{"formula": "half-Heusler SnPtTi", "xc": "TM", "unit cell volume (Z = 4) [Å³]": 234.0}
{"formula": "AlGaAgNi", "sg": "F-43m", "xc": "r²SCAN", "unit cell volume [Å³]": 223.2, "number of formula units Z": 4, "volume per atom [Å³]": 13.95}
{"formula": "NiVP8", "sg": "P-31c", "xc": "r²SCAN", "unit cell volume (Z = 2) [Å³]": 293.6, "volume per atom [Å³]": 14.68}
{"formula": "Sc2TeSe", "sg": "P4/mmm", "xc": "GGA-PBEsol", "unit cell volume [Å³]": 88.98, "number of formula units Z": 1}
{"formula": "YLiSSe", "sg": "R3m", "xc": "TPSS", "unit cell volume (hexagonal axes, Z = 3) [Å³]": 257.0, "volume per atom [Å³]": 21.42}
{"formula": "Co3W2P", "sg": "P63/mmc", "xc": "r²SCAN", "unit cell volume [Å³]": 139.1, "number of atoms in the cell": 12}
{"formula": "Au3N", "sg": "Pm-3m", "xc": "DFT-LDA", "unit cell volume [Å³]": 75.82, "number of atoms in the cell": 4}
{"formula": "CrAgNi2", "sg": "F222", "xc": "MACE-MPA-0 (machine-learned potential)", "unit cell volume [Å³]": 215.2, "number of formula units Z": 4}
{"formula": "Be3ZnSe4", "sg": "I-42m", "xc": "r²SCAN", "unit cell volume (Z = 2) [Å³]": 295.5}
{"formula": "CuCrTe4", "sg": "P2/m", "xc": "PET-OMat-S (machine-learned potential)", "unit cell volume (Z = 1) [Å³]": 159.3, "volume per atom [Å³]": 26.55}
{"formula": "Tl2PbMo2O8", "sg": "R-3m", "xc": "r²SCAN", "unit cell volume (hexagonal axes) [Å³]": 684.5, "number of atoms in the cell": 39}
{"formula": "InMnBr3", "sg": "Pnma", "xc": "r2SCAN+U+rVV10", "unit cell volume [Å³]": 565.6, "number of atoms in the cell": 20}
{"formula": "PbTiS4", "sg": "Cmmm", "xc": "MACE-MPA-0 (machine-learned potential)", "unit cell volume (12 atoms) [Å³]": 279.9, "volume per atom [Å³]": 23.32}
{"formula": "CoNiAl2", "sg": "P4/mmm", "xc": "PET-OMat-S (machine-learned potential)", "unit cell volume [Å³]": 47.36, "number of formula units Z": 1}
{"formula": "AgScTe2", "sg": "P-3m1", "xc": "HSE", "unit cell volume [Å³]": 106.1, "number of atoms in the cell": 4}
{"formula": "ordered CuS0.25Se0.25Te0.5", "sg": "P3m1", "xc": "MACE-MPA-0 (machine-learned potential)", "unit cell volume [Å³]": 179.6, "number of atoms in the cell": 8}
{"formula": "Ga2HgPdLa", "sg": "I-4m2", "xc": "BEEF-vdW", "unit cell volume (Z = 2) [Å³]": 219.5}
{"formula": "ordered Sn0.25Ge0.75S", "sg": "Pm", "xc": "rev-vdW-DF2", "unit cell volume (8 atoms) [Å³]": 174.9, "volume per atom [Å³]": 21.86}
{"formula": "lanthanum tritelluride", "sg": "Cmcm", "xc": "rev-vdW-DF2", "unit cell volume (Z = 4) [Å³]": 513.8, "volume per atom [Å³]": 32.11}
{"formula": "Sc5Sb2As2", "sg": "Cmce", "xc": "r²SCAN", "unit cell volume [Å³]": 789.5, "number of formula units Z": 4}
{"formula": "CoVSrP2", "sg": "I-4m2", "xc": "MACE-MPA-0 (machine-learned potential)", "unit cell volume [Å³]": 179.8, "number of formula units Z": 2}
{"formula": "Co2VNbTi8", "sg": "I4/mmm", "xc": "PET-OMat-S (machine-learned potential)", "remark": "doubtful: it relaxed to a cell whose proportions differ from the given one's by over 8%", "unit cell volume [Å³]": 373.3, "number of atoms in the cell": 24}
{"formula": "Mn2Co3Ge", "sg": "Cmmm", "xc": "GGA-PBEsol", "unit cell volume (24 atoms) [Å³]": 271.1}
{"formula": "half-Heusler TiNiGe", "sg": "F-43m", "xc": "r2SCAN+rVV10", "unit cell volume [Å³]": 176.6, "number of formula units Z": 4}
{"formula": "MnIrTe4", "sg": "P2/m", "xc": "r²SCAN", "unit cell volume (Z = 1) [Å³]": 153.8}
{"formula": "Ni5PdCu2", "sg": "I4/mmm", "xc": "r²SCAN", "unit cell volume (Z = 2) [Å³]": 181.5}
{"formula": "Al3Ta2", "sg": "P4/m", "xc": "GGA-PBEsol", "unit cell volume (Z = 2) [Å³]": 160.6, "volume per atom [Å³]": 16.06}
{"formula": "NbTa2C2Si", "sg": "I4mm", "xc": "vdW-DF3-opt2", "unit cell volume (12 atoms) [Å³]": 168.4, "volume per atom [Å³]": 14.03}
{"formula": "HgAsN", "sg": "P3m1", "xc": "r²SCAN", "unit cell volume (3 atoms) [Å³]": 55.49}
{"formula": "CuCr2O4(SO4)2", "sg": "P-1", "xc": "r²SCAN", "unit cell volume [Å³]": 436.6, "number of formula units Z": 2}
{"formula": "CuScF4", "sg": "R-3m", "xc": "GGA-PBE", "unit cell volume (hexagonal axes, 18 atoms) [Å³]": 221.0}
{"formula": "AuS2Br", "sg": "C2221", "xc": "HSE06+D3", "unit cell volume (Z = 4) [Å³]": 432.2}